{"formula": "V9W4", "sg": "R-3m", "xc": "PET-OMat-S (machine-learned potential)", "Voigt–Reuss–Hill shear modulus [GPa]": 78.07, "VRH-averaged elastic modulus E [GPa]": 209.0, "single-crystal elastic constant C11 [GPa]": 322.3, "single-crystal elastic constant C12 [GPa]": 155.0, "single-crystal elastic constant C13 [GPa]": 166.4, "single-crystal elastic constant C33 [GPa]": 319.1}
{"formula": "InGaAl4P2Sb4", "sg": "#8", "xc": "PET-OMat-S (machine-learned potential)", "Voigt–Reuss–Hill shear modulus [GPa]": 30.66, "VRH-averaged elastic modulus E [GPa]": 77.35, "ω_max(Γ) of the simulation cell [cm⁻¹]": 412.0, "enthalpy of mixing ΔH_mix from the Imm2 end members GaAl2PSb2 and InAl2PSb2 [meV per atom]": 0.933, "ν (Hill average)": 0.261, "Vickers hardness HV from an empirical formula [GPa]": 4.630}
{"formula": "MgSiAs2 (magnesium silicon arsenide)", "sg": "#33", "xc": "MACE-MPA-0 (machine-learned potential)", "Voigt–Reuss–Hill shear modulus [GPa]": 23.51, "VRH-averaged elastic modulus E [GPa]": 63.03, "ν (Hill average)": 0.341, "vL (polycrystal) [km s⁻¹]": 5.300, "isotropic aggregate VS [km s⁻¹]": 2.607, "Debye temperature (elastic) [K]": 301.0}
{"formula": "Pd2AuTe6", "sg": "#162", "xc": "PET-OMAD-S (machine-learned potential)", "Voigt–Reuss–Hill shear modulus [GPa]": 29.82, "VRH-averaged elastic modulus E [GPa]": 78.75, "single-crystal elastic constant C11 [GPa]": 124.0, "single-crystal elastic constant C12 [GPa]": 50.26, "single-crystal elastic constant C13 [GPa]": 57.55, "single-crystal elastic constant C33 [GPa]": 87.33}
{"formula": "IrNi3Ag4", "sg": "#160", "xc": "PET-OMat-S (machine-learned potential)", "Voigt–Reuss–Hill shear modulus [GPa]": 49.21, "VRH-averaged elastic modulus E [GPa]": 132.6, "single-crystal elastic constant C11 [GPa]": 245.2, "single-crystal elastic constant C12 [GPa]": 119.6, "single-crystal elastic constant C13 [GPa]": 90.66, "single-crystal elastic constant C33 [GPa]": 218.1}
{"formula": "CuAgAl2Te4", "sg": "#82", "xc": "DFT (r2SCAN)", "Voigt–Reuss–Hill shear modulus [GPa]": 21.98, "VRH-averaged elastic modulus E [GPa]": 57.77, "ω_max(Γ) of the simulation cell [cm⁻¹]": 320.6, "enthalpy of mixing ΔH_mix from the I-42d end members AgAlTe2 and CuAlTe2 [meV per atom]": 6.939, "ν (Hill average)": 0.314, "vL (polycrystal) [km s⁻¹]": 3.922}
{"formula": "Hg3ZnSe2Te2", "sg": "Pmm2", "xc": "DFT (PBEsol)", "Voigt–Reuss–Hill shear modulus [GPa]": 15.93, "VRH-averaged elastic modulus E [GPa]": 43.06, "ν (Hill average)": 0.351, "vL (polycrystal) [km s⁻¹]": 3.040, "isotropic aggregate VS [km s⁻¹]": 1.456, "Debye temperature (elastic) [K]": 157.2}
{"formula": "WSnPt2S8", "sg": "#12", "xc": "PET-OMat-S (machine-learned potential)", "Voigt–Reuss–Hill shear modulus [GPa]": 23.46, "VRH-averaged elastic modulus E [GPa]": 59.34, "ν (Hill average)": 0.265, "vL (polycrystal) [km s⁻¹]": 3.522, "isotropic aggregate VS [km s⁻¹]": 1.993, "Debye temperature (elastic) [K]": 234.7}
{"formula": "LuScCu2O2Se2", "sg": "#99", "xc": "DFT (PBEsol)", "Voigt–Reuss–Hill shear modulus [GPa]": 34.61, "VRH-averaged elastic modulus E [GPa]": 92.94, "single-crystal elastic constant C11 [GPa]": 195.4, "single-crystal elastic constant C12 [GPa]": 65.97, "single-crystal elastic constant C13 [GPa]": 63.09}
{"formula": "LaYGaGe", "sg": "#38", "xc": "MACE-MPA-0 (machine-learned potential)", "Voigt–Reuss–Hill shear modulus [GPa]": 36.83, "VRH-averaged elastic modulus E [GPa]": 92.04, "ν (Hill average)": 0.249, "vL (polycrystal) [km s⁻¹]": 4.268, "isotropic aggregate VS [km s⁻¹]": 2.466, "Debye temperature (elastic) [K]": 277.4}
{"formula": "Sr4ZnCdO6", "sg": "C2/m", "xc": "MACE-MPA-0 (machine-learned potential)", "Voigt–Reuss–Hill shear modulus [GPa]": 43.13, "VRH-averaged elastic modulus E [GPa]": 110.6, "ω_max(Γ) of the simulation cell [cm⁻¹]": 600.8, "ν (Hill average)": 0.282, "vL (polycrystal) [km s⁻¹]": 5.141, "isotropic aggregate VS [km s⁻¹]": 2.833}
{"formula": "TiMo7", "sg": "#65", "xc": "SevenNet-l3i5 (machine-learned potential)", "Voigt–Reuss–Hill shear modulus [GPa]": 36.30, "VRH-averaged elastic modulus E [GPa]": 103.7, "ν (Hill average)": 0.429, "vL (polycrystal) [km s⁻¹]": 5.569, "isotropic aggregate VS [km s⁻¹]": 1.969, "Debye temperature (elastic) [K]": 264.7}
{"formula": "Sn2PtSe6", "sg": "#164", "xc": "r2SCAN+rVV10", "Voigt–Reuss–Hill shear modulus [GPa]": 21.63, "VRH-averaged elastic modulus E [GPa]": 54.23, "single-crystal elastic constant C11 [GPa]": 129.6, "single-crystal elastic constant C12 [GPa]": 37.56, "single-crystal elastic constant C13 [GPa]": 17.98}
{"formula": "SnSc2Se4", "sg": "#166", "xc": "rVV10", "Voigt–Reuss–Hill shear modulus [GPa]": 18.85, "VRH-averaged elastic modulus E [GPa]": 48.62, "single-crystal elastic constant C11 [GPa]": 82.86, "single-crystal elastic constant C12 [GPa]": 27.36, "single-crystal elastic constant C13 [GPa]": 20.43}
{"formula": "FeRuPd2", "sg": "#156", "xc": "SevenNet-l3i5 (machine-learned potential)", "Voigt–Reuss–Hill shear modulus [GPa]": 29.27, "VRH-averaged elastic modulus E [GPa]": 82.97, "single-crystal elastic constant C11 [GPa]": 200.3, "single-crystal elastic constant C12 [GPa]": 155.0, "single-crystal elastic constant C13 [GPa]": 131.0, "single-crystal elastic constant C33 [GPa]": 273.9}
{"formula": "Co5Pd3", "sg": "#160", "xc": "MEAM (force field)", "Voigt–Reuss–Hill shear modulus [GPa]": 82.82, "VRH-averaged elastic modulus E [GPa]": 221.3, "single-crystal elastic constant C11 [GPa]": 332.7, "single-crystal elastic constant C12 [GPa]": 162.6, "single-crystal elastic constant C13 [GPa]": 163.6, "single-crystal elastic constant C33 [GPa]": 387.8}